Computed values

CaAg2GeF8 (space group P2/m) by DFT-r2SCAN => energy above the ground-state hull 81 meV atom⁻¹, E_coh 4.08 eV/atom, theoretical density 4.51 g/cm^3
RbAu2F7 (space group C2/c, No. 15) by DFT-r2SCAN => energy above the ground-state hull 2 meV atom⁻¹, E_coh 3.01 eV/atom, theoretical density 5.82 g/cm^3, formation enthalpy with spin-orbit coupling -1.654 eV/atom
europium(II) bromide (space group P-3m1, No. 164) by r2SCAN+rVV10 => energy above the ground-state hull 64 meV atom⁻¹, E_coh 4.05 eV/atom, theoretical density 4.89 g/cm^3; vs expt.: EuBr2 (P4/n): density 5.44 g/cm³
Li3AgU3Se8 (space group R-3m, No. 166) by DFT-r2SCAN => energy above the ground-state hull 44 meV atom⁻¹, E_coh 4.30 eV/atom, theoretical density 6.60 g/cm^3, formation enthalpy with spin-orbit coupling -1.353 eV/atom
CsMg4Sb2As (space group P4/mmm) by r2SCAN+rVV10 => energy above the ground-state hull 24 meV atom⁻¹, E_coh 2.78 eV/atom, theoretical density 3.83 g/cm^3, formation enthalpy with spin-orbit coupling -0.689 eV/atom
Li3Cu3Ta2S8 (space group I222, No. 23) by DFT-r2SCAN => energy above the ground-state hull 35 meV atom⁻¹, E_coh 4.52 eV/atom, theoretical density 3.92 g/cm^3, formation enthalpy with spin-orbit coupling -1.018 eV/atom
tin(II) metaphosphate (space group P2_1/c, No. 14) by r2SCAN+rVV10 => energy above the ground-state hull 21 meV atom⁻¹, E_coh 5.23 eV/atom, theoretical density 3.55 g/cm^3, formation enthalpy with spin-orbit coupling -2.149 eV/atom; vs expt.: SnP2O6 (amorphous): density 3.38 g/cm³ (296 K)
Na2LuMoO4(PO4) (space group Ibca, No. 73) by DFT-r2SCAN => energy above the ground-state hull 19 meV atom⁻¹, E_coh 5.63 eV/atom, theoretical density 4.35 g/cm^3